Computed values

1. AuIn2PuO8 (C2/m): r2SCAN+U nearest neighbours (Pu–O) 1.82 Å, nearest neighbours (Au–O) 1.98 Å, nearest neighbours (In–O) 2.12 Å
2. V4GaSiN2 (P-6m2): r2SCAN largest spin moment within a sphere 0.82 μB, best other order less best altermagnet -5.2 meV per magnetic atom
3. Nb10C7 (C2/m), neutral Vac(C): r2SCAN change of the net moment by a vacancy 0.00 μB
4. Hf2TaIn (P4/mmm): r2SCAN electrons per atom (filled shells, In 5p) 2.4, band centre from the Fermi level (filled shells, In 5p) -2.54 eV
5. InCrSbF6 (P1): r2SCAN+SOC magnetic anisotropy constant 0.43 MJ/m³, magnetic anisotropy energy 0.38 meV per magnetic atom, magnetic anisotropy field 3.3 T, magnetic hardness parameter 2.26, bound on the energy product 21 kJ/m³, spin magnetisation 0.32 T
6. Mg2TiZn3 (P4/mmm): r2SCAN electrons per atom (filled shells, Ti 3d) 3.3, band centre from the Fermi level (filled shells, Ti 3d) -1.37 eV, electrons per atom (filled shells, Zn 3d) 10, band centre from the Fermi level (filled shells, Zn 3d) -7.60 eV
7. ZnSb2O3Cl2 (Pnma): HSE06 calculated layer band gap 4.73 eV
8. IrSbAs (P21/c): r2SCAN shear modulus 97.6 GPa, Young's modulus 241 GPa, Poisson ratio 0.23, density 10.8 g/cm³, hydrostatic bulk modulus 149 GPa, universal anisotropy index 0.42 [measured: density = 11.04 g/cm³ (arsenopyrite, 298 K)]
9. Sc3BBi (Cmmm): r2SCAN states at Fermi level with spin-orbit coupling 0.47 per eV per atom
10. Ca2PoI2 (P-3m1): r2SCAN+rVV10 distance to the next valence band 0.00 eV
11. YPd4Zn8 (I4/mmm): r2SCAN colour CIELAB (L*) 84, colour CIELAB (a*) 0.00, colour CIELAB (b*) 10, colour CIELAB (C*) 10
12. Zr6Nb2O17 (C2): r2SCAN net moment 0.00 μB per atom